Calculated properties

When SrRh2B2 (#70) is calculated with r2SCAN meta-GGA, the volume of the unit cell is 603.2 Å³ and the number of formula units Z is 8. When NaAlTe2 (#122) is calculated with r2SCAN+rVV10, the conventional cell volume is 530.1 Å³, the number of formula units Z is 4 and the volume per atom is 33.13 Å³. We ran DFT (PBE) on TaNiAl2 (#225) and found that its volume of the unit cell is 236.0 Å³ and its number of atoms in the cell is 16. We ran r2SCAN meta-GGA on Gd3Nb4O3 (#139) and found that its unit cell volume (Z = 2) is 340.6 Å³. We ran r2SCAN meta-GGA on CsBeBr3 (#36) and found that its conventional cell volume (Z = 4) is 674.0 Å³. When Cs2KLaBr6 (P21/c) is calculated with r2SCAN+rVV10, the cell volume V is 815.4 Å³, the number of formula units Z is 2 and the volume per atom is 40.77 Å³. When MoRuCoSi3 (#25) is calculated with DFT (PBEsol), the unit-cell volume is 86.56 Å³, the number of atoms in the cell is 6 and the volume per atom is 14.43 Å³. We ran r2SCAN meta-GGA on Cs2AuN3 (P4/mmm) and found that its unit cell volume is 170.0 Å³ and its number of formula units Z is 1. When Nb12Ga6B5C (#162) is calculated with BEEF-vdW, the cell volume (Z = 1) is 364.5 Å³ and the volume per atom is 15.19 Å³. When ZrWN (#129) is calculated with PET-OMAD-S (machine-learned potential), the volume of the conventional unit cell (Z = 2) is 83.77 Å³. We ran r2SCAN meta-GGA on Sc5HfN5 (#12) and found that its volume of the unit cell (Z = 2) is 275.4 Å³. When chalcopyrite CuInTe2 is calculated with vdW-DF-C09, the unit cell volume is 490.1 Å³ and the number of formula units Z is 4. We ran MACE-MPA-0 (machine-learned potential) on Al7P4Sb3 (#160) and found that its unit cell volume (hexagonal axes) is 1014 Å³ and its number of formula units Z is 3. We ran PET-OMat-S (machine-learned potential) on Cu2SnPd (#187) and found that its unit cell volume (4 atoms) is 68.89 Å³ and its volume per atom is 17.22 Å³. When W5B21 (#176) is calculated with r2SCAN0, the unit-cell volume is 435.8 Å³ and the number of atoms in the cell is 52. When CoNi2Si6 (#139) is calculated with DFT (PBE), the unit-cell volume is 236.2 Å³ and the number of atoms in the cell is 18.